{"compound": "AgCuGa", "space_group": "P-6m2", "method": "SevenNet-0 (machine-learned potential)", "unit-cell volume (Z = 1) [Å³]": 46.31, "volume per atom [Å³]": 15.44}
{"compound": "cubic niobium carbide", "method": "MS2", "unit-cell volume (Z = 4) [Å³]": 88.91, "volume per atom [Å³]": 11.11}
{"compound": "C3Si5", "space_group": "I-42m", "method": "DFT (LDA)", "unit-cell volume (Z = 2) [Å³]": 195.2}
{"compound": "MgNi2O3", "space_group": "P-3m1", "method": "WC", "unit-cell volume [Å³]": 54.94, "number of formula units Z": 1}
{"compound": "LiCuGa2Se4", "space_group": "I-42m", "method": "DFT (r2SCAN)", "unit-cell volume [Å³]": 356.7, "number of atoms in the cell": 16, "volume per atom [Å³]": 22.29}
{"compound": "RbHgScF6", "space_group": "P312", "method": "DFT (r2SCAN)", "unit-cell volume (9 atoms) [Å³]": 172.9}
{"compound": "Ta8Ru", "space_group": "I4/mmm", "method": "PET-OMat-S (machine-learned potential)", "unit-cell volume [Å³]": 318.1, "number of formula units Z": 2}
{"compound": "europium phosphate", "space_group": "P21/c", "method": "RPBE", "unit-cell volume [Å³]": 311.8, "number of atoms in the cell": 24}
{"compound": "SrCo2Ga", "space_group": "R-3m", "method": "DFT (r2SCAN)", "unit-cell volume (hexagonal axes, 12 atoms) [Å³]": 244.0, "volume per atom [Å³]": 20.33}
{"compound": "PtRuF6", "space_group": "R-3", "method": "r2SCAN+rVV10", "unit-cell volume (hexagonal axes) [Å³]": 304.3, "number of atoms in the cell": 24}
{"compound": "μ-Mo6Co7", "method": "DFT (r2SCAN)", "unit-cell volume (hexagonal axes) [Å³]": 500.4, "number of formula units Z": 3, "volume per atom [Å³]": 12.83}
{"compound": "NbW2", "space_group": "P-3m1", "method": "DFT (r2SCAN)", "unit-cell volume (6 atoms) [Å³]": 98.76, "volume per atom [Å³]": 16.46}
{"compound": "zinc silicon nitride", "space_group": "I-42d", "method": "DFT-PBE", "unit-cell volume [Å³]": 168.0, "number of formula units Z": 4, "volume per atom [Å³]": 10.50}
{"compound": "Bi2Sn2Te5", "space_group": "P-3m1", "method": "r2SCAN+rVV10", "unit-cell volume [Å³]": 301.9, "number of formula units Z": 1, "volume per atom [Å³]": 33.54}
{"compound": "Cr6S", "space_group": "P-31m", "method": "DFT (LDA)", "unit-cell volume (Z = 1) [Å³]": 81.72, "volume per atom [Å³]": 11.67}
{"compound": "IrPtCu2Al4", "space_group": "P3m1", "method": "DFT (r2SCAN)", "unit-cell volume (Z = 1) [Å³]": 116.4, "volume per atom [Å³]": 14.55}
{"compound": "ZrTiNb8", "space_group": "R3m", "method": "DFT (r2SCAN)", "unit-cell volume (hexagonal axes) [Å³]": 550.8, "number of formula units Z": 3}
{"compound": "iron(II) oxide", "space_group": "Cmcm", "method": "DFT-PBEsol", "remark": "doubtful: the cell's symmetry or starting geometry may have kept it from a lower structure", "unit-cell volume (8 atoms) [Å³]": 86.15}
{"compound": "AuGaSTe", "space_group": "P3m1", "method": "r2SCAN+D3(BJ)", "unit-cell volume [Å³]": 203.9, "number of atoms in the cell": 8, "volume per atom [Å³]": 25.49}
{"compound": "Ti3WC4", "space_group": "R-3m", "method": "DFT (r2SCAN)", "unit-cell volume (hexagonal axes) [Å³]": 244.1, "number of formula units Z": 3}
{"compound": "K2OsO2(OH)4", "space_group": "I4/m", "method": "r2SCAN+rVV10", "unit-cell volume [Å³]": 283.1, "number of atoms in the cell": 26}
{"compound": "Cu2HfTe3", "space_group": "C2/m", "method": "hybrid DFT (HSE06)", "unit-cell volume (24 atoms) [Å³]": 624.0, "volume per atom [Å³]": 26.00}
{"compound": "Fe3PtNi8", "space_group": "Pmmm", "method": "DFT-PBEsol", "unit-cell volume [Å³]": 132.6, "number of formula units Z": 1}
{"compound": "HgSnAs2", "space_group": "P-4m2", "method": "r2SCAN+rVV10", "unit-cell volume [Å³]": 112.3, "number of atoms in the cell": 4}
{"compound": "K3Hg2PtO6", "space_group": "C2/m", "method": "DFT (r2SCAN)", "unit-cell volume [Å³]": 359.8, "number of atoms in the cell": 24, "volume per atom [Å³]": 14.99}
{"compound": "ZrTi3Si3Ge", "space_group": "Pm", "method": "DFT-PBE", "unit-cell volume [Å³]": 128.4, "number of formula units Z": 1, "volume per atom [Å³]": 16.06}
{"compound": "Cu2ZnSnS4", "space_group": "I-42m", "method": "DFT-PBEsol", "unit-cell volume (Z = 2) [Å³]": 310.9}
{"compound": "Ba3Sr3BiSb2Cl3", "space_group": "Cm", "method": "HISS", "unit-cell volume (24 atoms) [Å³]": 916.0}
{"compound": "Cu5Sn", "space_group": "C2/m", "method": "DFT (r2SCAN)", "unit-cell volume (Z = 2) [Å³]": 157.8}
{"compound": "CsPbI2Br", "space_group": "P4/mmm", "method": "SevenNet-0 (machine-learned potential)", "unit-cell volume [Å³]": 246.5, "number of atoms in the cell": 5, "volume per atom [Å³]": 49.29}
{"compound": "Ta3TiMo2", "space_group": "P4/mmm", "method": "MACE-MPA-0 (machine-learned potential)", "unit-cell volume (Z = 1) [Å³]": 103.1}
{"compound": "θ-dinickel silicide", "method": "SevenNet-0 (machine-learned potential)", "unit-cell volume (6 atoms) [Å³]": 65.63}